Computed values

formula & space group & method & result \\
\hline
Y2TaNbO8 & C2 & DFT (PBEsol) & unit cell volume 289.8 Å³; number of formula units Z 2 \\
Na2LiRhCl6 & R3, No. 146 & PET-OMat-S+D3(BJ) (machine-learned potential) & unit cell volume (hexagonal axes, Z = 3) 678.5 Å³ \\
SrRh2SiGe & P4/nmm & DFT (PBEsol) & unit cell volume (10 atoms) 177.2 Å³; volume per atom 17.72 Å³ \\
SnNbO3 & Pm-3m, No. 221 & MACE-MPA-0 (machine-learned potential) & unit cell volume 69.83 Å³; number of atoms in the cell 5 \\